r2SCAN with HSE06 band edges run on inverse spinel magnesium orthostannate in Imma, orthorhombic, Al substitutional on Sn (remark: further charges may be stable) finished: zero-phonon transition energy for electron capture by the q = 0 defect = 2.46 eV, dFC (electron capture, initial charge state 0) = 1.27 eV, ⟨ħω⟩ (e⁻ capture, initial q = 0) = 60 meV, lower-bound estimate of the Huang–Rhys parameter S for electron trapping in charge state 0 = 21.1, classical NMP barrier (e⁻ capture, initial charge state 0) = 0.28 eV, luminescence band maximum for radiative capture of an electron by the defect with charge 0 = 1.19 eV
HSE06+D3 run on InBr3 in C2/m finished: theoretical band gap = 3.85 eV
r2SCAN+rVV10 run on amorphous Si60Al32Zr8 oxynitride with 51% N (remark: a learned potential made the glass) finished: k_min(300 K) in the Cahill-Pohl model = 1.4 W/m-K, glass-limit thermal conductivity from Cahill's formula for T ≫ ΘD = 1.9 W/m-K, longitudinal acoustic (LA) sound velocity vLA = 8.33 km/s, shear-wave velocity VS = 4.69 km/s
HSE06 with r2SCAN's spin-orbit shift run on vertical MgI2/GeS heterostructure of monolayers finished: theoretical band gap Eg of GeS = 2.38 eV, theoretical band gap Eg of MgI2 = 4.25 eV
r2SCAN+U run on monoclinic iron carbonate in C2/c, monoclinic finished: electron density-of-states effective mass = 6.0 m0, NC (300 K) = 3.7e+20 per cm³, gap to the next-higher conduction band in the same spin channel = 0.00 eV, valence-band hole effective mass = 20 m0, density of states effective mass of holes = 14 m0, effective density of states in the valence band at 300 K = 1.2e+21 per cm³
DFT (r2SCAN) run on tetragonal SrMgRh2Ge2 in P4mm, tetragonal finished: N_4d(EF) of Sr in states/(eV·Sr atom) = 0.51, N_4d(EF) of Rh in states/(eV·Rh atom) = 0.28, N_4s(EF) of Ge in states/(eV·Ge atom) = 0.064, N_4p(EF) of Ge in states/(eV·Ge atom) = 0.32
r2SCAN shifted to the HSE06 gap run on MgIn2(BO3)2 in P-1 finished: n∞ = 1.91, electronic part of the relative permittivity (εel) = 3.64, refractive index at 589 nm = 1.96, birefringence Δn at long wavelengths = 0.199, optical anisotropy Δn (589 nm) = 0.238, Abbe value = 21
SevenNet-0 (machine-learned potential) run on tetragonal Ir5InGa4 in P4/mmm, tetragonal finished: min. optical phonon freq. at Γ (imag. as negative) = 25.71 cm⁻¹
DFT (r2SCAN) run on tetragonal FeCuAl2 in P4/mmm, tetragonal finished: CIE 1976 lightness = 74, a* value = 5, CIELAB yellow-blue coordinate b* = 6, CIELAB chroma C* = 8
hybrid DFT (HSE06) run on tetragonal WMo2Cr in P4/mmm, tetragonal, (110) facet, 6.5 Å slab finished: work function φ = 4.78 eV
DFT (r2SCAN) run on VPd5Au2 in Pbam finished: average QTAIM atomic volume of V = 10.2 Å³, average QTAIM atomic volume of Pd = 15.5 Å³, average QTAIM atomic volume of Au = 17.8 Å³
DFT (r2SCAN) run on orthorhombic GdCo2In in Pmma, orthorhombic finished: N_5d(EF) of Gd in states/(eV·Gd atom) = 0.55, N_4f(EF) of Gd in states/(eV·Gd atom) = 0.020, N_3d(EF) of Co in states/(eV·Co atom) = 0.67, N_5s(EF) of In in states/(eV·In atom) = 0.028, N_5p(EF) of In in states/(eV·In atom) = 0.28